Calculated properties

Calculations on the indium vanadium fluoride In2VF4 [I4/mmm] with r2SCAN+U yield a V quadrupolar coupling magnitude of 1.10 MHz and a max. NQR freq. (V) of 0.235 MHz.